According to r2SCAN meta-GGA, Ca2Cu3AgGa4 (P-4m2) has a shear modulus of elasticity of 26.0 GPa, an elastic modulus (E) of 70.1 GPa, a Poisson coefficient of 0.35, a ρ of 6.05 g/cm³, a bulk modulus (K) of 76.5 GPa and a universal elastic anisotropy index of 1.0. According to r2SCAN meta-GGA, Hf2CoCuGe2 (P3m1, trigonal) has a shear modulus of elasticity of 90.6 GPa, an elastic modulus (E) of 227 GPa, a Poisson coefficient of 0.26, a ρ of 11 g/cm³, a bulk modulus (K) of 154 GPa and a universal elastic anisotropy index of 0.11. According to r2SCAN meta-GGA, Hf3Ge2 (P4/mbm) has a shear modulus of elasticity of 93 GPa and an elastic modulus (E) of 230 GPa. According to r2SCAN meta-GGA, CrAl10 (Fd-3m, cubic) has a shear modulus of elasticity of 48.3 GPa, an elastic modulus (E) of 123 GPa, a Poisson coefficient of 0.27, a ρ of 2.94 g/cm³, a bulk modulus (K) of 90.0 GPa and a universal elastic anisotropy index of 0.46. According to r2SCAN+rVV10, CsSc12Si2Te12 (P2/m, monoclinic) has a shear modulus of elasticity of 23 GPa and an elastic modulus (E) of 58 GPa. According to r2SCAN+U, RaBa2Cu2O5 (Cmcm, orthorhombic) has a shear modulus of elasticity of 37 GPa and an elastic modulus (E) of 98 GPa. At the r2SCAN+U level, BiCrHfO6 (P42nm) shows a shear modulus of elasticity of 92.8 GPa, an elastic modulus (E) of 240 GPa, a Poisson coefficient of 0.29, a ρ of 8.17 g/cm³, a bulk modulus (K) of 192 GPa and a universal elastic anisotropy index of 1.7. According to r2SCAN meta-GGA, Zr3VPd12 (P4/mmm, tetragonal) has a shear modulus of elasticity of 87.8 GPa, an elastic modulus (E) of 227 GPa, a Poisson coefficient of 0.29, a ρ of 10.6 g/cm³, a bulk modulus (K) of 183 GPa and a universal elastic anisotropy index of 0.28. At the r2SCAN+rVV10 level, MgCdSn2As4 (I-4) shows a shear modulus of elasticity of 24.9 GPa, an elastic modulus (E) of 65.1 GPa, a Poisson coefficient of 0.31, a ρ of 5.06 g/cm³, a bulk modulus (K) of 56.4 GPa and a universal elastic anisotropy index of 0.78. At the r2SCAN meta-GGA level, Sc5HfAs6 (C2/m) shows a shear modulus of elasticity of 67.2 GPa, an elastic modulus (E) of 164 GPa, a Poisson coefficient of 0.22, a ρ of 5.81 g/cm³, a bulk modulus (K) of 98.6 GPa and a universal elastic anisotropy index of 0.40. According to r2SCAN meta-GGA, MgCrO4 (Cmcm, orthorhombic) has a shear modulus of elasticity of 48.1 GPa, an elastic modulus (E) of 118 GPa, a Poisson coefficient of 0.23, a ρ of 3.22 g/cm³, a bulk modulus (K) of 66.9 GPa and a universal elastic anisotropy index of 0.41. At the r2SCAN meta-GGA level, LaMn2C2 (Fddd) shows a shear modulus of elasticity of 44.0 GPa, an elastic modulus (E) of 117 GPa, a Poisson coefficient of 0.33, a ρ of 6.94 g/cm³, a bulk modulus (K) of 116 GPa and a universal elastic anisotropy index of 3.9. At the r2SCAN+rVV10 level, BaBi2F12 (P1, triclinic) shows a shear modulus of elasticity of 7.5 GPa, an elastic modulus (E) of 20.3 GPa, a Poisson coefficient of 0.35, a ρ of 5.64 g/cm³, a bulk modulus (K) of 21.5 GPa and a universal elastic anisotropy index of 8.2. According to r2SCAN meta-GGA, BaMg2Sn2O7 (I4/mmm, tetragonal) has a shear modulus of elasticity of 97.3 GPa, an elastic modulus (E) of 241 GPa, a Poisson coefficient of 0.24, a ρ of 6.01 g/cm³, a bulk modulus (K) of 154 GPa and a universal elastic anisotropy index of 0.03. According to r2SCAN meta-GGA, La3BiTe2 (Cmmm, orthorhombic) has a shear modulus of elasticity of 29 GPa and an elastic modulus (E) of 73 GPa. At the r2SCAN meta-GGA level, ordered In0.125Ga0.875N (Cm, monoclinic) shows a shear modulus of elasticity of 102 GPa and an elastic modulus (E) of 260 GPa. At the r2SCAN meta-GGA level, tetragonal scheelite BiVO4 shows a shear modulus of elasticity of 46.9 GPa, an elastic modulus (E) of 127 GPa, a Poisson coefficient of 0.35, a ρ of 7.06 g/cm³, a bulk modulus (K) of 138 GPa and a universal elastic anisotropy index of 0.71. Experiment gives BiVO4 (C2/c) a bulk modulus of 150 GPa. Experiment gives BiVO4 (pucherite, Pbcn) a density of 6.57 g/cm³. At the r2SCAN meta-GGA level, Rb2Ba4Sn7Sb2O24 (P-1, triclinic) shows a shear modulus of elasticity of 31.6 GPa and an elastic modulus (E) of 84.3 GPa. At the r2SCAN meta-GGA level, Ir2GeAs (Pmc21) shows a shear modulus of elasticity of 79.3 GPa, an elastic modulus (E) of 209 GPa, a Poisson coefficient of 0.32, a ρ of 14 g/cm³, a bulk modulus (K) of 192 GPa and a universal elastic anisotropy index of 0.28. According to r2SCAN meta-GGA, Sc3Ni4As4 (Immm, orthorhombic) has a shear modulus of elasticity of 73.0 GPa, an elastic modulus (E) of 186 GPa, a Poisson coefficient of 0.28, a ρ of 6.81 g/cm³, a bulk modulus (K) of 138 GPa and a universal elastic anisotropy index of 0.25. According to r2SCAN meta-GGA, Ca2MgPt7P3 (I-4m2, tetragonal) has a shear modulus of elasticity of 57.5 GPa, an elastic modulus (E) of 154 GPa, a Poisson coefficient of 0.34, a ρ of 11.9 g/cm³, a bulk modulus (K) of 161 GPa and a universal elastic anisotropy index of 0.01. According to r2SCAN meta-GGA, Y2MgNi (P4/mmm, tetragonal) has a shear modulus of elasticity of 26.6 GPa, an elastic modulus (E) of 68.9 GPa, a Poisson coefficient of 0.29, a ρ of 4.61 g/cm³, a bulk modulus (K) of 53.4 GPa and a universal elastic anisotropy index of 1.1. According to r2SCAN+rVV10, Sr2VS4 (P2_1/m, monoclinic) has a shear modulus of elasticity of 17.3 GPa, an elastic modulus (E) of 45.2 GPa, a Poisson coefficient of 0.30, a ρ of 3.41 g/cm³, a bulk modulus (K) of 36.6 GPa and a universal elastic anisotropy index of 2.1. According to r2SCAN meta-GGA, YAuS2 (Pnma, orthorhombic) has a shear modulus of elasticity of 15.4 GPa, an elastic modulus (E) of 42.2 GPa, a Poisson coefficient of 0.37, a ρ of 6.05 g/cm³, a bulk modulus (K) of 52.1 GPa and a universal elastic anisotropy index of 2.0.